Calculated properties

With r2SCAN, we obtain for ZrNiCu (Cmcm) a second-order elastic constant C11 of 219 GPa, a second-order elastic constant C12 of 128 GPa, a second-order elastic constant C13 of 124 GPa, a second-order elastic constant C22 of 227 GPa, a second-order elastic constant C23 of 119 GPa and a second-order elastic constant C33 of 227 GPa.
Calculations on MgFe2SbO6 (P1) with r²SCAN+U yield a second-order elastic constant C45 of -7.6 GPa, a second-order elastic constant C46 of -7.2 GPa and a second-order elastic constant C56 of 10.8 GPa.
Calculations on Rh2O3(II)-type In2O3 with r2SCAN yield a second-order elastic constant C11 of 263 GPa, a second-order elastic constant C12 of 139 GPa, a second-order elastic constant C13 of 136 GPa, a second-order elastic constant C22 of 299 GPa, a second-order elastic constant C23 of 123 GPa and a second-order elastic constant C33 of 294 GPa.
With r2SCAN, we obtain for SrCaZn4 (Imm2) a second-order elastic constant C44 of 22.3 GPa, a second-order elastic constant C55 of 28.4 GPa and a second-order elastic constant C66 of 13.3 GPa.
With r2SCAN, we obtain for CaCePa2O8 (I-4m2) a second-order elastic constant C11 of 367 GPa, a second-order elastic constant C12 of 104 GPa, a second-order elastic constant C13 of 106 GPa, a second-order elastic constant C33 of 395 GPa, a second-order elastic constant C44 of 54.7 GPa and a second-order elastic constant C66 of 46.9 GPa.
Calculations on Y3Rh7As4 (C2/m) with r2SCAN yield a second-order elastic constant C46 of 6.3 GPa.
With r2SCAN, we obtain for BaTl4 (C2/m) a second-order elastic constant C11 of 48.3 GPa, a second-order elastic constant C12 of 21.4 GPa, a second-order elastic constant C13 of 21.2 GPa, a second-order elastic constant C22 of 46.7 GPa, a second-order elastic constant C23 of 29.7 GPa and a second-order elastic constant C33 of 43.4 GPa.
With r2SCAN, we obtain for Y2ScHfAs4 (P2/m) a second-order elastic constant C11 of 179 GPa, a second-order elastic constant C12 of 47.3 GPa, a second-order elastic constant C13 of 62.5 GPa, a second-order elastic constant C22 of 180 GPa, a second-order elastic constant C23 of 63.0 GPa and a second-order elastic constant C33 of 165 GPa.
With r²SCAN+rVV10, we obtain for BaCa2Se3 (P-3m1) a second-order elastic constant C11 of 84.0 GPa, a second-order elastic constant C12 of 25.8 GPa, a second-order elastic constant C13 of 33.1 GPa, a second-order elastic constant C33 of 83.7 GPa, a second-order elastic constant C44 of 39.2 GPa and a second-order elastic constant C14 of 10.4 GPa.
Calculations on Ag3AsS4 (Pmn21) with r2SCAN yield a second-order elastic constant C44 of 11.1 GPa, a second-order elastic constant C55 of 12.0 GPa and a second-order elastic constant C66 of 11.5 GPa.
With r²SCAN+rVV10, we obtain for C28H28N4O2S2 (P-1) a second-order elastic constant C11 of 12.7 GPa, a second-order elastic constant C12 of 9.5 GPa, a second-order elastic constant C13 of 7.0 GPa, a second-order elastic constant C22 of 20.6 GPa, a second-order elastic constant C23 of 15.1 GPa and a second-order elastic constant C33 of 24.2 GPa.
With r2SCAN, we obtain for Fe2Ni3Pd3 (Pmmm) a second-order elastic constant C44 of 112 GPa, a second-order elastic constant C55 of 109 GPa and a second-order elastic constant C66 of 106 GPa.
With r²SCAN+U, we obtain for Cs2CoSiO4 (Cmc21) a second-order elastic constant C44 of 6.9 GPa, a second-order elastic constant C55 of 12.4 GPa and a second-order elastic constant C66 of 12.1 GPa.
With r²SCAN+rVV10, we obtain for C13H22SSi2 (P-1) a second-order elastic constant C11 of 12.0 GPa, a second-order elastic constant C12 of 3.8 GPa, a second-order elastic constant C13 of 5.0 GPa, a second-order elastic constant C22 of 13.9 GPa, a second-order elastic constant C23 of 4.0 GPa and a second-order elastic constant C33 of 24.0 GPa.
With r2SCAN, we obtain for Mn2Ga3 (P-3m1) a second-order elastic constant C11 of 147 GPa, a second-order elastic constant C12 of 38.7 GPa, a second-order elastic constant C13 of 29.1 GPa, a second-order elastic constant C33 of 232 GPa, a second-order elastic constant C44 of 39.3 GPa and a second-order elastic constant C14 of -13.7 GPa.
With r²SCAN+rVV10, we obtain for Sr2ZnP2 (Ibam) a second-order elastic constant C44 of 26.3 GPa, a second-order elastic constant C55 of 34.7 GPa and a second-order elastic constant C66 of 33.0 GPa.
With r2SCAN, we obtain for VFe2Ir5 (Fmm2) a second-order elastic constant C44 of 69.6 GPa, a second-order elastic constant C55 of 141 GPa and a second-order elastic constant C66 of 131 GPa.
With r2SCAN, we obtain for TaMnIrZn (I-4m2) a second-order elastic constant C11 of 339 GPa, a second-order elastic constant C12 of 69.6 GPa, a second-order elastic constant C13 of 173 GPa, a second-order elastic constant C33 of 241 GPa, a second-order elastic constant C44 of 121 GPa and a second-order elastic constant C66 of 6.3 GPa.
Calculations on Sr6YMn(BO3)6 (P-1) with r²SCAN+U yield a second-order elastic constant C11 of 138 GPa, a second-order elastic constant C12 of 61.4 GPa, a second-order elastic constant C13 of 54.2 GPa, a second-order elastic constant C22 of 138 GPa, a second-order elastic constant C23 of 66.4 GPa and a second-order elastic constant C33 of 154 GPa.
Calculations on SrVO2(PO4) (P21/c) with r2SCAN yield a second-order elastic constant C11 of 88.4 GPa, a second-order elastic constant C12 of 57.1 GPa, a second-order elastic constant C13 of 64.0 GPa, a second-order elastic constant C22 of 180 GPa, a second-order elastic constant C23 of 66.8 GPa and a second-order elastic constant C33 of 154 GPa.
With r2SCAN, we obtain for Cr2Ni5Rh2 (C2/m) a second-order elastic constant C46 of 0.5 GPa.
With r²SCAN+rVV10, we obtain for AgSn2Sb (R-3m) a second-order elastic constant C11 of 86.8 GPa, a second-order elastic constant C12 of 41.5 GPa, a second-order elastic constant C13 of 56.0 GPa, a second-order elastic constant C33 of 67.8 GPa, a second-order elastic constant C44 of 41.6 GPa and a second-order elastic constant C14 of 21.7 GPa.
Calculations on MgHg2Cd2Se5 (I-4m2) with r²SCAN+rVV10 yield a second-order elastic constant C11 of 77.1 GPa, a second-order elastic constant C12 of 34.4 GPa, a second-order elastic constant C13 of 47.9 GPa, a second-order elastic constant C33 of 62.0 GPa, a second-order elastic constant C44 of 21.3 GPa and a second-order elastic constant C66 of 7.9 GPa.
With r2SCAN, we obtain for Bi2ZnPdO6 (R3) a second-order elastic constant C15 of 7.9 GPa.